Formula  Symmetry  Functional  Result
Y3Co2Ge4  No. 12  DFT (r2SCAN)  elastic stiffness constant C46 8.4 GPa
Ca2RuAgN  No. 123  DFT (r2SCAN)  elastic stiffness constant C11 128 GPa; elastic stiffness constant C12 19.1 GPa; elastic stiffness constant C13 45.2 GPa; elastic stiffness constant C33 379 GPa; elastic stiffness constant C44 31.6 GPa; elastic stiffness constant C66 21.2 GPa
Zr2GeSi  No. 11  DFT (r2SCAN)  elastic stiffness constant C44 137 GPa; elastic stiffness constant C55 88.3 GPa; elastic stiffness constant C66 67.0 GPa; elastic stiffness constant C15 0.4 GPa; elastic stiffness constant C25 3.2 GPa; elastic stiffness constant C35 4.5 GPa
LaSc2Ag2Sn2  No. 166  DFT (r2SCAN)  elastic stiffness constant C11 139 GPa; elastic stiffness constant C12 44.7 GPa; elastic stiffness constant C13 35.0 GPa; elastic stiffness constant C33 109 GPa; elastic stiffness constant C44 40.0 GPa; elastic stiffness constant C14 18.1 GPa
CoPO3F·3H2O  P-1  r2SCAN+U+rVV10  elastic stiffness constant C24 5.1 GPa; elastic stiffness constant C25 -8.6 GPa; elastic stiffness constant C26 -9.3 GPa; elastic stiffness constant C34 -2.3 GPa; elastic stiffness constant C35 2.2 GPa; elastic stiffness constant C36 -3.3 GPa
Zr2VMn3  No. 194  DFT (r2SCAN)  elastic stiffness constant C11 198 GPa; elastic stiffness constant C12 35.1 GPa; elastic stiffness constant C13 25.0 GPa; elastic stiffness constant C33 143 GPa; elastic stiffness constant C44 45.5 GPa
Sr6Si2O  P21/c  DFT (r2SCAN)  elastic stiffness constant C11 58.1 GPa; elastic stiffness constant C12 19.9 GPa; elastic stiffness constant C13 21.1 GPa; elastic stiffness constant C22 36.2 GPa; elastic stiffness constant C23 17.0 GPa; elastic stiffness constant C33 58.9 GPa
Cu2In2Sn  No. 15  DFT (r2SCAN)  elastic stiffness constant C44 32.5 GPa; elastic stiffness constant C55 40.5 GPa; elastic stiffness constant C66 30.2 GPa; elastic stiffness constant C15 14.5 GPa; elastic stiffness constant C25 0.7 GPa; elastic stiffness constant C35 10.0 GPa
V5W5Si6  No. 8  DFT (r2SCAN)  elastic stiffness constant C11 460 GPa; elastic stiffness constant C12 144 GPa; elastic stiffness constant C13 156 GPa; elastic stiffness constant C22 405 GPa; elastic stiffness constant C23 145 GPa; elastic stiffness constant C33 459 GPa
C14H18F6N2O2  No. 2  r2SCAN+rVV10  elastic stiffness constant C45 2.6 GPa; elastic stiffness constant C46 -2.8 GPa; elastic stiffness constant C56 -4.5 GPa
Ba2Sr2Mg  No. 139  DFT (r2SCAN)  elastic stiffness constant C11 22.0 GPa; elastic stiffness constant C12 6.4 GPa; elastic stiffness constant C13 9.5 GPa; elastic stiffness constant C33 16.3 GPa; elastic stiffness constant C44 10.2 GPa; elastic stiffness constant C66 7.7 GPa
Ba3Mg4Sn4  No. 71  DFT (r2SCAN)  elastic stiffness constant C11 74.6 GPa; elastic stiffness constant C12 28.1 GPa; elastic stiffness constant C13 15.6 GPa; elastic stiffness constant C22 67.4 GPa; elastic stiffness constant C23 11.9 GPa; elastic stiffness constant C33 93.1 GPa